LaY3Sc4O12 (Pm), temperature: 300 by GGA-PBEsol => maximum directional κ_lat at T = 300 K from the phonon BTE with PBEsol force constants 2.86 W/m-K, average κ_L at 300 K without isotope scattering (PBEsol, phonon BTE) 2.68 W/m-K, four-phonon scattering fraction for heat-carrying phonons at 300 K (BTE, PBEsol) 14.7 %, phonon mean free path at 50% cumulative lattice thermal conductivity at 300 K (BTE, PBEsol) 28.4 nm, κ_L along a at 300 K (PBEsol, phonon BTE) 2.71 W/m-K, κ_ph,b (300 K, PBEsol BTE) 2.47 W/m-K